According to optPBE-vdW, PH2F3 (Cmcm, no. 63) has a unit-cell volume (24 atoms) of 276.1 Å³. According to vdW-DF3-opt2, Zn2SiTe4 (I-42m, no. 121) has a unit-cell volume of 420.0 Å³ and a number of formula units Z of 2. At the vdW-DF level, ordered Cd0.5Hg0.5I2 (P-4m2, no. 115) shows a unit-cell volume (6 atoms) of 279.5 Å³. At the r2SCAN+rVV10 level, WV3S2Se6 (P3m1, no. 156) shows a unit-cell volume of 238.9 Å³ and a number of formula units Z of 1. At the r2SCAN+rVV10 level, B2SO6 (C2, no. 5) shows a unit-cell volume of 394.9 Å³, a number of atoms in the cell of 36 and a volume per atom of 10.97 Å³. According to MS-PBEl, BaCaPt2N2 (P-4m2) has a unit-cell volume (6 atoms) of 114.4 Å³ and a volume per atom of 19.07 Å³. At the PET-OMat-S (machine-learned potential) level, AlYO3 (P3m1, no. 156) shows a unit-cell volume of 63.52 Å³, a number of formula units Z of 1 and a volume per atom of 12.70 Å³. According to DFT (PBEsol), BaMg4O5 (C2/m, no. 12) has a unit-cell volume of 242.7 Å³ and a number of formula units Z of 2.